DFT results

formula  symmetry  theory  remark  result
rhombohedral strontium rhodium germanide Sr2RhGe  #160  r2SCAN+rVV10  -  Fermi-level DOS projected onto Sr 4d orbitals (per eV per Sr atom) 0.57; Fermi-level DOS projected onto Rh 4d orbitals (per eV per Rh atom) 0.80; Fermi-level DOS projected onto Ge 4s orbitals (per eV per Ge atom) 0.044; Fermi-level DOS projected onto Ge 4p orbitals (per eV per Ge atom) 0.88
monoclinic LiBaBO3  #12  PBEsol  doubtful: two programs disagree under PBEsol  directional harmonic mean hole mass ⟨1/m_h*⟩⁻¹ 3.263 m_0